Calculated properties

| Compound | Space group | Case | Method | Remark | Result |
|---|---|---|---|---|---|
| YSi3 (101) surface | I4/mmm | - | r2SCAN meta-GGA | - | surface energy 0.89 J/m2 |
| alpha-NaFeO2-type BiKS2 | - | - | r2SCAN+rVV10 | - | bulk modulus 45 GPa |
| V4GeC2As (0001) surface | P-6m2 | terminated by a half layer of As, with V beneath | r2SCAN meta-GGA | - | outer atoms move out from slab middle (As) 0.01 Å |
| defect chalcopyrite Al2ZnSe4 | - | electron transport | r2SCAN with spin–orbit coupling | - | highest power factor over relaxation time (with a coefficient of at least 100 microvolt per K, 300 K) 1.9 ×10¹⁰ W/(m K² s); highest power factor over relaxation time (with a coefficient of at least 100 microvolt per K, 600 K) 5.9 ×10¹⁰ W/(m K² s) |
| Ti5P3 (0001) surface | P6_3/mcm | - | r2SCAN meta-GGA | - | surface energy 1.60 J/m2 |
| InMo3O9 | P6mm | +1.2% strain applied along the [0001] axis | vdW-DF-cx | - | net moment 0.04 μB/atom |
| MnBa2KCl8 | P-1 | - | r2SCAN+U+rVV10 shifted to the HSE06 gap | - | refractive index at 589 nm (at 32° from c) 1.94; refractive index at 589 nm (at 41° from a) 2.33; refractive index at 589 nm (at 40° from b) 2.60 |
| InPd2Ba | P6_3/mmc | - | r2SCAN meta-GGA | - | interband ε2 (3 eV) 6.1; interband ε2 (5 eV) 4.1 |
| In4CuNi | I4/mcm | - | r2SCAN meta-GGA | - | field gradient Vzz (Cu) -1.24 ×10²¹ V/m²; field gradient's asymmetry (Cu) 0.00; quadrupole coupling size (Cu) 6.59 MHz; highest NQR line (Cu) 3.30 MHz; field gradient Vzz (In) 14.0 ×10²¹ V/m²; field gradient's asymmetry (In) 0.61 |
| Pt4Cu3Sb | I4/mmm | - | r2SCAN meta-GGA | - | states at the Fermi level 0.31 per eV per atom |
| CaPt3O6 | Cmmm | - | r2SCAN meta-GGA | - | volume 11.9 Å³/atom |
| Al2GaPSb2 | P3m1 | point defect In_Al (next to 4 Sb), on 1 of 18 sublattice sites | optB86b-vdW | doubtful: it includes the strain energy of another functional's geometry | substitution energy 0.43 eV |